Computed values

| compound | symmetry | case | method | remark | γ_surf [J m⁻²] |
|---|---|---|---|---|---|
| orthorhombic Ga3PAs2 | No. 36 | (010) facet, 10.2 Å film | r2SCAN+SOC | doubtful: it includes the strain energy of another functional's geometry | 0.62 |
| Ag4Sb2O5 | Pnna | (101) surface | r2SCAN | - | 0.20 |
| rhombohedral InCr(BO3)2 | No. 148 | (10-14) facet | r2SCAN+U | - | 1.06 |
| NiAuBi2 | P-3m1 | (10-10) surface, ending in Bi over NiAu | r2SCAN | - | 0.57 |
| cubic Zn3BeS4 | No. 215 | (100) facet, half a layer of Zn termination above 2 S | r2SCAN | - | 0.88 |
| hexagonal perovskite Ba5Nb4O15 | - | (01-13) facet | r2SCAN | - | 0.85 |
| tetragonal CdGa2GeAs4 | No. 121 | (103) facet | r2SCAN+rVV10 | - | 0.81 |
| Hf2AlSi2 | Immm | (031) surface | r2SCAN | - | 1.64 |
| GdAu2In | Fm-3m | (110) surface, 4.9 Å film | PBEsol | - | 1.02 |
| orthorhombic LiSi2N3 | No. 44 | (110) facet | r2SCAN | - | 2.30 |
| tetragonal NbPd7 | No. 139 | (100) facet, 7.8 Å film | r2SCAN+SOC | doubtful: it includes the strain energy of another functional's geometry | 1.89 |
| rhombohedral Zr2IrAl3 | No. 166 | (10-11) facet | r2SCAN | - | 1.91 |
| rhombohedral Zr2VAl3 | No. 166 | (21-31) facet | PBEsol | - | 2.05 |
| tetragonal Zr4VN4 | No. 87 | (110) facet, 9.8 Å film | MS-PBEl | doubtful: it includes the strain energy of another functional's geometry | 2.51 |
| rhombohedral Ag3Au3Nb2Te8 | No. 160 | (10-11) facet | r2SCAN+rVV10 | may be polar | 0.58 |
| antifluorite diiridium phosphide | - | (210) facet | r2SCAN | - | 2.14 |
| tetragonal HfTa2Hg | No. 129 | (001) facet | r2SCAN | - | 0.78 |
| ZnTiNb2O8 | C2/c | (130) surface | r2SCAN+rVV10 | - | 1.15 |
| monoclinic Ti2Nb2CN3 | No. 12 | (010) facet, 4.6 Å film | HSEsol | doubtful: it includes the strain energy of another functional's geometry | 3.26 |
| monoclinic Ca2Al3Ge | No. 8 | (100) facet | r2SCAN | - | 0.77 |
| tetragonal TaMn3Pd12 | No. 123 | (100) facet | r2SCAN | - | 1.83 |
| monoclinic InSn3Bi | No. 11 | (102) facet | r2SCAN+rVV10 | - | 0.49 |
| orthorhombic Ag2CdSnTe2Se2 | No. 42 | (010) facet, half a layer of Ag2Te2 termination above CdSnSe2 | r2SCAN+rVV10 | - | 0.51 |
| BaPtAs | P-6m2 | (10-11) surface | r2SCAN | - | 0.64 |